Computed values

Within PBEsol, SnGeO4 (space group I-4m2) is found to have a cell volume V of 146.2 Å³ and a number of formula units Z of 2.
SrRu2O6 (space group P-31m) was studied in PET-MAD-S 1.6 (machine-learned potential), where its volume of the conventional unit cell (9 atoms) equals 122.7 Å³.
Within rVV10, YZnNS (space group R-3m) is found to have a conventional cell volume (hexagonal axes) of 433.5 Å³, a number of atoms in the cell of 24 and a volume per atom of 18.06 Å³.
Within r²SCAN, AlB2-type molybdenum diboride is found to have a volume of the conventional unit cell (3 atoms) of 26.20 Å³.
CuGaW2O8 (space group P2) was studied in RPBE, where its unit cell volume (12 atoms) equals 138.4 Å³ and its volume per atom equals 11.54 Å³.
Within MACE-MPA-0 (machine-learned potential), Mg2HfSiO6 (space group R3) is found to have a unit cell volume (hexagonal axes, 30 atoms) of 307.9 Å³.
Within r²SCAN, Cs2RbHgF5 (space group Immm) is found to have a volume of the conventional unit cell of 411.8 Å³ and a number of formula units Z of 2.
AgAl3 (space group Pmmn) was studied in r²SCAN, where its unit cell volume equals 129.2 Å³ and its number of formula units Z equals 2.
Ni2P (dinickel phosphide) (space group Fm-3m) was studied in PBE, where its cell volume V (12 atoms) equals 145.0 Å³.
Within r²SCAN, MgSc2O4 (space group Pnma) is found to have a unit cell volume of 306.3 Å³, a number of atoms in the cell of 28 and a volume per atom of 10.94 Å³.
Within r²SCAN, BaMoO3 (space group Pn-3) is found to have a conventional cell volume (60 atoms) of 872.4 Å³.
Within r²SCAN, CuRhSiS4 (space group Imma) is found to have a unit cell volume of 461.7 Å³ and a number of atoms in the cell of 28.
MoPd3 (space group R-3m) was studied in PBEsol, where its volume of the conventional unit cell (hexagonal axes, Z = 3) equals 175.8 Å³.
EuMgSi (space group Pnma) was studied in r²SCAN, where its unit cell volume (12 atoms) equals 285.0 Å³.
SnHg4Se2Te3 (space group Cm) was studied in PET-MAD-S 1.6 (machine-learned potential), where its volume of the conventional unit cell (Z = 2) equals 610.4 Å³.
rock-salt scandium arsenide was studied in SCAN, where its cell volume V (8 atoms) equals 163.9 Å³.